Computed values

| compound | theory | total spin moment [μB/formula unit] |
|---|---|---|
| spinel Ni2GeO4 | r²SCAN+U | 0.00 |